1. ScBS$_{2}$O [#9]: MACE-MPA-0 (machine-learned potential) volume of the unit cell 300.4 Å³, number of formula units Z 4